| formula | symmetry | system | theory | ρ × λ parallel to the c axis [10⁻¹⁶ Ω m²] |
|---|---|---|---|---|
| hexagonal CaAg2Ga3 intermetallic | P6/mmm | - | r²SCAN | 12.75 |
| tetragonal SrCu2In2 intermetallic | I4/mmm | - | GGA-PBEsol | 15.34 |
| tetragonal Sr2IrZnC (strontium iridium zinc carbide) | P4/mmm | in the Sr2IrAuC lattice | GGA-PBEsol | 9.282 |
| tetragonal LaGa2Ge2 (lanthanum gallium germanide) | I4/mmm | - | r²SCAN | 38.98 |